Within r2SCAN+D4, triclinic NbTeICl2 (P-1, #2) is found to have a volume of the conventional unit cell of 619.8 Å³ and a number of formula units Z of 4.
Within PBEsol, tetragonal PtBaK2O4 (I-4m2, #119) is found to have a volume of the conventional unit cell (16 atoms) of 271.4 Å³.
Within SevenNet-l3i5 (machine-learned potential), tetragonal Al4Ni3Pt (P4/mmm, #123) is found to have a volume of the conventional unit cell of 101.8 Å³ and a number of atoms in the cell of 8.
Within PET-OMat-S (machine-learned potential), monoclinic B4N2PBi (Cm, #8) is found to have a volume of the conventional unit cell (Z = 2) of 219.0 Å³.
rhombohedral WCl6 (R-3, #148) was studied in revTPSS (remark: it relaxed far from the starting structure), where its volume of the conventional unit cell (hexagonal axes, Z = 3) equals 926.7 Å³.
Within HSE06, tetragonal IrS2 (P42/mnm, #136) is found to have a volume of the conventional unit cell (6 atoms) of 103.7 Å³.
Ba2CoAuN (P4/mmm) was studied in PBEsol, where its volume of the conventional unit cell equals 112.4 Å³, its number of formula units Z equals 1 and its volume per atom equals 22.48 Å³.
Within BLYP, Mn2Sc Laves phase is found to have a volume of the conventional unit cell of 173.4 Å³ and a number of atoms in the cell of 12.
Within r2SCAN, tetragonal MnPrO4 (I41/amd, #141) is found to have a volume of the conventional unit cell of 349.4 Å³ and a number of formula units Z of 4.
AgPtO2 (P2/m) was studied in HSE06, where its volume of the conventional unit cell equals 108.7 Å³ and its number of atoms in the cell equals 8.
PtCuGa2 (P-1) was studied in r2SCAN, where its volume of the conventional unit cell equals 123.2 Å³ and its number of formula units Z equals 2.
monoclinic LaRb3Br6 (P21/c, #14) was studied in r2SCAN+rVV10, where its volume of the conventional unit cell (20 atoms) equals 792.0 Å³.
tetragonal Ir2VTi (P4/mmm, #123) was studied in r2SCAN, where its volume of the conventional unit cell (Z = 1) equals 57.52 Å³.
Within r2SCAN+D4, C2As2F12N2Te4 (P21/c) is found to have a volume of the conventional unit cell (Z = 2) of 815.3 Å³ and a volume per atom of 18.53 Å³.
Within PBEsol, tetragonal ordered CaGa2Sn0.75Ge0.25 (I4/mmm, #139) is found to have a volume of the conventional unit cell of 674.3 Å³, a number of atoms in the cell of 32 and a volume per atom of 21.07 Å³.
Within CHGNet 0.3.0 (machine-learned potential), rhombohedral Sc2O3 (R-3c, #167) is found to have a volume of the conventional unit cell (hexagonal axes) of 357.5 Å³ and a number of formula units Z of 6.
Within PET-MAD-S 1.6 (machine-learned potential), monoclinic ordered Sc3Bi2Se0.5S0.5 (C2, #5) is found to have a volume of the conventional unit cell of 585.1 Å³ and a number of atoms in the cell of 24.
Ti2PtPdGa2 (P-6m2) was studied in SevenNet-l3i5 (machine-learned potential), where its volume of the conventional unit cell equals 93.01 Å³, its number of atoms in the cell equals 6 and its volume per atom equals 15.50 Å³.
Within r2SCAN+U, Sc3MoO6 (R-3) is found to have a volume of the conventional unit cell (hexagonal axes) of 723.6 Å³, a number of atoms in the cell of 60 and a volume per atom of 12.06 Å³.
W2Re3O2N8H5 (Cm) was studied in r2SCAN+rVV10, where its volume of the conventional unit cell (40 atoms) equals 365.2 Å³.
Within vdW-DF3-opt2, MgS (F-43m) is found to have a volume of the conventional unit cell of 181.7 Å³ and a number of formula units Z of 4.
Ti3N2Se (P-6m2) was studied in r2SCAN, where its volume of the conventional unit cell (6 atoms) equals 70.56 Å³.
Within r2SCAN+rVV10, K2Sc3Te6 (C2/m) is found to have a volume of the conventional unit cell of 743.2 Å³ and a number of atoms in the cell of 22.
Within r2SCAN, rhombohedral Pt3Fe3Mn2 (R3m, #160) is found to have a volume of the conventional unit cell (hexagonal axes) of 338.0 Å³, a number of atoms in the cell of 24 and a volume per atom of 14.08 Å³.